[r2SCAN+U] Mn₃TiTc₂O₉ (manganese titanium technetium oxide) in Cc, monoclinic: bulk modulus = 201 GPa
[r2SCAN+SOC] 4H-GaSe, hole transport: Seebeck coefficient at 600 K (doping 1e+18 per cm³) = 542 μV/K, Seebeck coefficient at 600 K (doping 1e+19 per cm³) = 344 μV/K, Seebeck coefficient at 600 K (doping 1e+21 per cm³) = 34 μV/K
[r²SCAN] Pd₅TlAs (palladium thallium arsenide) in P4/mmm, tetragonal: bulk modulus = 152 GPa
[r²SCAN] Sc₄InAlN₂ (scandium indium aluminum nitride) in P6̄m2, hexagonal: states at the Fermi level per eV per atom of its element (Sc 3d) = 0.81, states at the Fermi level per eV per atom of its element (In 5s) = 0.046, states at the Fermi level per eV per atom of its element (In 5p) = 0.26, states at the Fermi level per eV per atom of its element (Al 3p) = 0.32, states at the Fermi level per eV per atom of its element (N 2p) = 0.026
[r²SCAN] intermetallic CoPt₂ in Cmcm, orthorhombic: elastic constant (C44) = 131 GPa, elastic constant (C55) = 114 GPa, elastic constant (C66) = 111 GPa
[r2SCAN shifted to the HSE06 gap] Li₂Ba₂UO₆ (lithium barium uranium oxide) in R3̄m, rhombohedral: onset of direct absorption at 1 per μm = 4.81 eV, calculated onset above band gap = 0.62 eV, onset of direct absorption at 10 per μm = 5.14 eV, direct absorption at 589 nm = 0.00 per μm, efficiency of an ideal solar cell 0.5 μm thick by direct absorption = 0.0 %
[r²SCAN] Ag₂Cu₂TiS₄ (silver copper titanium sulfide) in I4̄2m, tetragonal: largest Pockels coefficient = 2.30 pm/V, largest n3r = 46.9 pm/V, largest n3r over the permittivity along the field = 5.85 pm/V
[r²SCAN] MgTaB₄ (magnesium tantalum boride) in Immm, orthorhombic: mean Bader charge (Mg) = 1.69 e, mean Bader charge (Ta) = 1.52 e, mean Bader charge (B) = -0.80 e
[r²SCAN] Y₄O₄Se₃ in Amm2, orthorhombic: highest phonon frequency = 590 cm-1, highest longitudinal phonon frequency at gamma = 553 cm-1
[HSE06+SOC] P2Te2O9 in Cc, holes: Seebeck coefficient at 900 K (doping 1e+18 per cm³) = 786 μV/K, Seebeck coefficient at 900 K (doping 1e+19 per cm³) = 588 μV/K, Seebeck coefficient at 900 K (doping 1e+20 per cm³) = 389 μV/K, Seebeck coefficient at 900 K (doping 1e+21 per cm³) = 192 μV/K
[r2SCAN+rVV10] C₁₆H₁₄N₄O₂S in P1̄, triclinic: calculated least direct gap = 2.89 eV
[r²SCAN] HfZrNi2Cu2Al2 in P-4m2: reflectance (450 nm) = 41 %, reflectance (550 nm) = 40 %, reflectance (633 nm) = 44 %, reflectance (650 nm) = 45 %
[r2SCAN+SOC] Ta2Nb2CN in P-3m1, on the lattice of Ta2Mo2CN: density of states within about 0.2 eV of the Fermi level = 0.337 states/eV per atom
[HSE] LaCu₃Mn₄O₁₂ (lanthanum copper manganese oxide) in Im3̄, cubic: sizes of the largest moments within atomic spheres (Mn) = 2.93 μB, sizes of the largest moments within atomic spheres (Cu) = 0.73 μB
[r2SCAN+U+rVV10] Cs₂KTiBr₆ (cesium potassium titanium bromide) in Immm, orthorhombic: electron density of states mass = 2.2 m_e, effective density of conduction states at 300 K = 8.3e+19 per cm³, distance to the next conduction band of its spin = 0.05 eV, distance to the conduction bottom of the other spin = 0.66 eV, hole mass = 5.1 m_e, hole density of states mass = 2.7 m_e
[vdW-DF3-opt1] RhB (rhodium boride) in P6₃/mmc, hexagonal: volume = 10.1 Å³ per atom